## BiIn<sub>5</sub>Sr<sub>2</sub>Ba<sub>3</sub> (space group #187)
DFT (r2SCAN) results
mean atomic volume: 35.5 Å³/atom